Calculated properties

[DFT-PBEsol] CsVBr6 [F-43m]: unit cell volume (Z = 4) = 1120 Å³
[DFT-r2SCAN] Th2Fe17 [R-3m]: cell volume V (hexagonal axes) = 804.8 Å³, number of formula units Z = 3
[DFT-PBEsol] CrCuSeTe [P3m1]: unit-cell volume = 74.77 Å³, number of formula units Z = 1, volume per atom = 18.69 Å³
[r²SCAN+U] LiFeHP2O7 [P-1]: volume of the conventional unit cell (Z = 2) = 252.0 Å³, volume per atom = 10.50 Å³
[WC] NiAs2O6 [P-31m]: volume of the conventional unit cell (9 atoms) = 88.63 Å³
[DFT-PBEsol] GeSi3O8 [Cmmm]: conventional cell volume = 199.8 Å³, number of formula units Z = 2
[DFT-r2SCAN] Cr2Pd6Au [Fmmm]: unit cell volume = 541.1 Å³, number of atoms in the cell = 36
[r²SCAN+SOC] Pb5Si3 [Amm2]: cell volume (16 atoms) = 515.8 Å³
[DFT-PBEsol] AuCrO2 [R-3m] (remark: not the ground state): unit cell volume (hexagonal axes) = 141.1 Å³, number of atoms in the cell = 12
[MACE-MPA-0 (machine-learned potential)] Cu3Au3Sn2 [P-6m2]: conventional cell volume = 140.3 Å³, number of atoms in the cell = 8
[r²SCAN+D4] RaMg2S3 [Immm]: unit cell volume (Z = 2) = 283.8 Å³
[DFT-r2SCAN] Li2In2TeSe3 [C2]: unit-cell volume = 447.4 Å³, number of formula units Z = 2
[r²SCAN+U] Ba16Co15FeO48 [P1]: unit cell volume (80 atoms) = 1068 Å³, volume per atom = 13.35 Å³
[MACE-MPA-0 (machine-learned potential)] ordered Zr1.5Ti1.5VC2N2 [P2/m]: unit cell volume = 172.0 Å³, number of atoms in the cell = 16
[SevenNet-l3i5 (machine-learned potential)] Ba2TiPbO6 [P4/mmm]: volume of the conventional unit cell (Z = 1) = 147.9 Å³
[SevenNet-l3i5 (machine-learned potential)] MnFeCo3Ni3 [P-4m2]: cell volume (8 atoms) = 88.05 Å³
[PBE+D3(BJ)] rock salt NaF [Fm-3m]: unit cell volume = 98.85 Å³, number of formula units Z = 4, volume per atom = 12.36 Å³
[DFT-r2SCAN] Hf2NiGe [P21/m]: unit-cell volume (Z = 2) = 138.4 Å³
[PET-OMat-S (machine-learned potential)] Ga5AlP6 [P3m1]: cell volume V = 250.8 Å³, number of atoms in the cell = 12, volume per atom = 20.90 Å³
[DFT-PBEsol] WCrS6 [P4/nmm]: unit cell volume = 436.0 Å³, number of formula units Z = 2, volume per atom = 27.25 Å³
[PBE+D3(BJ)] LaCu2 [P6/mmm]: unit-cell volume (Z = 1) = 59.46 Å³, volume per atom = 19.82 Å³
[SOGGA] BaCu2P4 [I4/mmm]: conventional cell volume = 255.5 Å³, number of atoms in the cell = 14
[DFT-r2SCAN] SrNbP2O8 [C2/m]: conventional cell volume (Z = 2) = 326.8 Å³
[PET-OMAD-S (machine-learned potential)] KBaBiWO6 [F-43m]: cell volume (Z = 4) = 608.0 Å³, volume per atom = 15.20 Å³